First-principles data

## TiTaSbO6 in P-31c
HSE06 results
calculated direct band gap: 2.23 eV
calculated band gap with SOC: 1.87 eV
calculated direct band gap with SOC: 2.16 eV

## Sr2CuPdCl8 in Fmmm
HSEsol results
remark: not the ground state
incompressibility: 41 GPa

## Ni(BrO3)2 in Pa-3, temperature: 300
Boltzmann equation in the hybrid HSE06 results
average phonon linewidth-to-frequency ratio at 300 K from the Boltzmann transport equation with HSE06: 3.30 %
proportion of lattice thermal conductivity due to interband phonon tunnelling at 300 K (Boltzmann transport, HSE06): 20.00 %

## W2Rh5Pt5 in C2/m
r2SCAN results
absorptive part ε_2 of the interband dielectric function averaged from 800 to 2500 nm: 78

## Co4Zn in I4/m, at 12 GPa
PBEsol results
lowest optical phonon frequency at Γ (imaginary shown as negative): 197.0 1/cm

## C11H9ClCuN9 in P21/m
HSE06 results
calculated direct band gap: 0.42 eV

## Ti3Pt2Zn in Pmma
r2SCAN results
density of states at the Fermi level: 0.40 per eV per atom

## Pd6AuIn8 in R-3
r2SCAN results
enthalpy of formation: -0.51 eV per atom

## CsNH2SO3 in P21/c
r2SCAN results
square root of the per-axis mean-square displacement (MSD) of Cs at 0 K: 0.050 angstrom
square root of the per-axis mean-square displacement (MSD) of N at 0 K: 0.073 angstrom
square root of the per-axis mean-square displacement (MSD) of H at 0 K: 0.138 angstrom
square root of the per-axis mean-square displacement (MSD) of S at 0 K: 0.053 angstrom
square root of the per-axis mean-square displacement (MSD) of O at 0 K: 0.076 angstrom

## CaAg2Sb2 in Cmcm
r2SCAN results
dip position in the reflection spectrum: 470 nm
R at the reflectance dip: 37 %

## Sr2CaHf3O9 in Pm
MACE-MPA-0 (machine-learned potential) results
shear modulus (VRH average): 89.89 GPa
VRH Young's modulus: 226.7 GPa
Poisson's ratio ν_H in the Hill approximation: 0.261
polycrystalline longitudinal sound velocity: 6.173 km s⁻¹
isotropic aggregate V_S: 3.512 km s⁻¹
elastic-constant Debye temperature T_D: 487.0 K

## P-43m Cu3TaTe4(110) on F-43m InAs(110)
r²SCAN+rVV10 results
minimum interfacial distance: 2.31 angstrom

## AgN2HO6 in C2/c
r²SCAN+rVV10 results
conduction-band effective mass: 6.40 m₀

## Bi3AsSe3 in P2_1/m
HSE06+SOC results
Seebeck coefficient at zero doping and 300 K with 1/τ(E) ∝ DOS(E): -5 μV/K
Seebeck coefficient at zero doping and 600 K with 1/τ(E) ∝ DOS(E): -10 μV/K
Seebeck coefficient at zero doping and 900 K with 1/τ(E) ∝ DOS(E): -23 μV/K

## Cr3Fe3GeAs2 in P-62m
r2SCAN results
plasma energy ħω_p: 3.15 eV
√⟨v_F²⟩: 2.95 ×10⁵ m/s
resistivity–mean free path product (ρλ): 18.4 ×10⁻¹⁶ Ω m²
smallest intraband plasma frequency: 2.67 eV
maximum plasma energy ħω_p: 3.93 eV
product of bulk resistivity and mean free path (ρ_0λ) along the optimal axis: 13.7 ×10⁻¹⁶ Ω m²

## Li2Pt3B in P4_332
BEEF-vdW results
cell length a: 6.872 angstrom
experiment: a = 6.755 Å (filled β-Mn type)

## alpha-MoTe2, Li-for-Mo substitution (Li_Mo), 1 of 8 replaced
rVV10 results
remark: doubtful: the moment doesn't fit the electron count, so bands are partly filled on this k-mesh
calculated HOMO-LUMO energy gap ΔE_HL: 0.000 eV

## W2MoTe2Se4 in P-6m2
r²SCAN+rVV10 results
mass per unit volume: 8.34 g/cc

## BaPtBr4 in I-4m2
r²SCAN+rVV10 results
enthalpy of formation: -1.33 eV per atom

## CrVMoO7 in P-1
r²SCAN+U results
vibrational free energy at 50 K: 77 meV atom⁻¹
vibrational free energy at 100 K: 75 meV atom⁻¹
vibrational free energy at 200 K: 66 meV atom⁻¹
vibrational free energy at 298 K: 50 meV atom⁻¹
vibrational free energy at 600 K: -33 meV atom⁻¹
vibrational free energy at 1000 K: -197 meV atom⁻¹

## K3Pb2PaS6 in C2/m
r²SCAN+rVV10 results
5f orbital population per Pa atom (occupied states): 1.6
centre of gravity of the occupied Pa 5f states with respect to the top of the valence band: -1.19 eV
3p orbital population per S atom (occupied states): 4.7
centre of gravity of the occupied S 3p states with respect to the top of the valence band: -1.73 eV

## Ca3SbTe in Cmce
r²SCAN+rVV10 results
calculated energy gap: 0.32 eV

## non-crystalline Hf-O-N (N/(N+O) = 0.35)
r²SCAN+rVV10 results
remark: a learned potential made the glass
⟨Z*⟩ of Hf: 4.91 e
⟨Z*⟩ of N: -3.25 e
⟨Z*⟩ of O: -2.69 e

## Ta3Mo5 in R-3m
r2SCAN results
Fermi-level density of states g(E_F) in the presence of SOC: 0.50 per eV per atom

## Ba2Au3Al in Pmm2
r2SCAN results
5p orbital population per Ba atom (occupied states): 6.0
occupied Ba 5p band center relative to the Fermi level: -13.92 eV
5d orbital population per Au atom (occupied states): 9.8
occupied Au 5d band center relative to the Fermi level: -4.70 eV
3p orbital population per Al atom (occupied states): 2.6
occupied Al 3p band center relative to the Fermi level: -2.32 eV

## Sr3Hf2VO9 in C2/m
r²SCAN+U results
C11: 314 GPa
C12: 95.3 GPa
C13: 115 GPa
C22: 302 GPa
C23: 106 GPa
C33: 299 GPa

## Ba2NpNbO6 in C2/m
r2SCAN results
enthalpy of formation: -3.24 eV per atom

## HfZr3Ni2 in P4mm
PBEsol results
cell volume per atom: 17.8 Å^3/atom

## Ba3La2(CO3)5F2 in C2/m, at 300 K
r2SCAN results
phononic part of the thermal conductivity: 1.0 W/m-K
monoisotopic lattice thermal conductivity: 1.0 W/m-K
lattice thermal conductivity including grain-boundary scattering (100 nm grains): 0.92 W/m-K
lattice thermal diffusivity: 0.48 mm²/s
C_V/V: 2.08 MJ/(m³ K)

## ErCu3O2(SeO3)2Cl in Pmmn
r²SCAN and HSE06 results
electronic dielectric constant: 3.74
ε_ion: 16.4
index of refraction: 1.93
linear birefringence: 0.073
optical reflectivity at photon energies below E_g: 0.101
electronic polarizability α_e: 23.4 Å³ per formula unit

## BaNiSn2Ge in I4mm
r2SCAN results
Fermi-level density of states g(E_F) in the presence of SOC: 0.34 per eV per atom

## ordered ZnTe0.25Se0.75 in R3m, antisite Se on the Te sublattice (Se_Te), under the most favorable growth conditions for the defect
r²SCAN+rVV10 with HSE06 band edges results
remark: Its formation energy is below zero at every Fermi level, so either the crystal takes up this defect in bulk, or a competing phase that would limit it isn't listed
formation energy at the VBM for charge state +1: 0.39 eV
formation energy at the VBM for charge state 0: -0.19 eV